{"compound": "8H-SiC", "system": "nitrogen-for-carbon substitution (N_C) (site 1 of 4), 4.17% N", "method": "DFT (PBE)", "remark": "doubtful", "net spin magnetisation per cell [μ_B]": 0.000, "maximum spin magnetic moment on a single atom [μ_B]": 0.000}
{"compound": "ZrSe2", "space_group": "P21/c", "system": "Nb substituting for Zr, 25% Nb", "method": "DFT (r2SCAN)", "net spin magnetisation per cell [μ_B]": 1, "maximum spin magnetic moment on a single atom [μ_B]": 0.652}
{"compound": "TiSiC2", "space_group": "Cm", "system": "Sb substituting for Si (site 4 of 5), 20% Sb", "method": "DFT (LDA)", "remark": "doubtful", "net spin magnetisation per cell [μ_B]": 0.003, "maximum spin magnetic moment on a single atom [μ_B]": 0.001}
{"compound": "Ni3TeO6", "space_group": "R3", "system": "Fe substituting for Ni (site 3 of 3), 1 in 12", "method": "mBJ", "net spin magnetisation per cell [μ_B]": 10.07, "maximum spin magnetic moment on a single atom [μ_B]": 3.850}
{"compound": "MgZnO2", "space_group": "P3m1", "system": "nitrogen-for-oxygen substitution (N_O) (site 2 of 6), 4.17% N", "method": "LAK", "net spin magnetisation per cell [μ_B]": 1, "maximum spin magnetic moment on a single atom [μ_B]": 0.416}
{"compound": "HfSiC2", "space_group": "P3m1", "system": "gallium-for-silicon substitution (Ga_Si) (site 1 of 2), 12.5% Ga", "method": "DFT (PBE)", "remark": "doubtful: the moment doesn't fit the electron count, so bands are partly filled on this k-mesh", "net spin magnetisation per cell [μ_B]": 0.804, "maximum spin magnetic moment on a single atom [μ_B]": 0.099}
{"compound": "CsGeBr2I", "space_group": "Pm", "system": "neutral I vacancy, 30-atom cell", "method": "DFT (PBE)", "remark": "doubtful: the moment doesn't fit the electron count, so bands are partly filled on this k-mesh", "net spin magnetisation per cell [μ_B]": 0.751, "maximum spin magnetic moment on a single atom [μ_B]": 0.387}
{"compound": "tetragonal scheelite BiVO4", "space_group": "I41/a", "system": "Hf substituting for Bi, 1 in 4", "method": "DFT (PBEsol)", "net spin magnetisation per cell [μ_B]": 1, "maximum spin magnetic moment on a single atom [μ_B]": 0.291}
{"compound": "ZrSeF2", "space_group": "P4/mmm", "system": "Nb substituting for Zr, 1 in 8", "method": "DFT (PBE)", "net spin magnetisation per cell [μ_B]": 1, "maximum spin magnetic moment on a single atom [μ_B]": 0.506}
{"compound": "SnGeSe4", "space_group": "I-4", "system": "gallium-for-tin substitution (Ga_Sn), under +1.5% of biaxial strain in the (001) plane, 1 in 5", "method": "DFT (PBE)", "net spin magnetisation per cell [μ_B]": 0.919, "maximum spin magnetic moment on a single atom [μ_B]": 0.052}
{"compound": "Mg3Zn2O5", "space_group": "C2/m", "system": "Au substituting for Zn, 1 in 6", "method": "WC", "net spin magnetisation per cell [μ_B]": 1, "maximum spin magnetic moment on a single atom [μ_B]": 0.446}
{"compound": "Be3CuO4", "space_group": "Amm2", "system": "chlorine-for-oxygen substitution (Cl_O) (next to 4 Be), 1 in 16", "method": "PBE+D4", "net spin magnetisation per cell [μ_B]": 2.943, "maximum spin magnetic moment on a single atom [μ_B]": 0.487}
{"compound": "Mg4GeSiO8", "space_group": "P3m1", "system": "neutral vacant magnesium site (Va_Mg) (site 2 of 2), 28-atom cell", "method": "DFT (LDA)", "net spin magnetisation per cell [μ_B]": 2, "maximum spin magnetic moment on a single atom [μ_B]": 0.278}
{"compound": "C", "space_group": "Fmmm", "system": "neutral vacancy (Va_C), 24-atom cell", "method": "r²SCAN+rVV10", "remark": "doubtful", "net spin magnetisation per cell [μ_B]": 2.002}
{"compound": "MgV2O6", "space_group": "C2/m", "system": "neutral magnesium-on-vanadium antisite defect (Mg_V), 27-atom cell", "method": "DFT (LDA)", "net spin magnetisation per cell [μ_B]": 1, "maximum spin magnetic moment on a single atom [μ_B]": 0.492}
{"compound": "SbAsO4", "system": "chlorine-for-oxygen substitution (Cl_O) (site 3 of 3) in a sheet, 1 in 16", "method": "DFT (PBEsol)", "net spin magnetisation per cell [μ_B]": 1, "maximum spin magnetic moment on a single atom [μ_B]": 0.234}